First-principles data

formula & space group & case & expt. & theory & remark & result \\
\hline
NbRhAuZn & P4mm & - & - & DFT (r2SCAN) & - & shortest Rh–Zn bond length 2.59 Å; shortest Nb–Rh bond length 2.73 Å; shortest Au–Zn bond length 2.75 Å \\
CdIn2Se4 & I-42m, tetragonal & holes & - & r²SCAN+SOC & - & maximum PF/τ at 300 K with a Seebeck coefficient of at least 100 μV/K in magnitude 8.6 ×10¹⁰ W/(m K² s) \\
body-centered orthorhombic BeH2 & - & electrons as charge carriers & - & HSE06+SOC & - & S at carrier concentration 1e+18 cm⁻³ and T = 300 K -462 μV/K; S at carrier concentration 1e+19 cm⁻³ and T = 300 K -267 μV/K; S at carrier concentration 1e+20 cm⁻³ and T = 300 K -102 μV/K; S at carrier concentration 1e+21 cm⁻³ and T = 300 K -47 μV/K \\
CoF3 & I4/mcm, tetragonal & - & CoF3 (R-3c): refractive index 1.703 (at 589 nm, in the basal plane), refractive index 1.726 (at 589 nm, along c) & r²SCAN+U shifted to the HSE06 gap & - & ordinary refractive index at 589 nm 1.68; index of refraction for c-polarized light (589 nm) 1.63 \\
In2GaF5 & C2/c & Sn on In's site, in the growth that favours it most & - & r²SCAN+rVV10 with HSE06 band edges & further charges may be stable & E_form (EF at midgap) 0.67 eV \\
O6SiSrTe & P312, trigonal & T = 300 K & - & DFT (r2SCAN) & - & median heat-carrier MFP 36 nm; median heat-carrier speed 3.4 km s⁻¹; median phonon lifetime (heat-carrying modes) 12 ps \\
CuIrMg2O6 & P1, triclinic & - & - & DFT (r2SCAN) & - & compression modulus 153 GPa \\
BePbSb4SnZn & I-4, tetragonal & - & - & hybrid DFT (HSE06) & - & heat of formation -0.03 eV/atom \\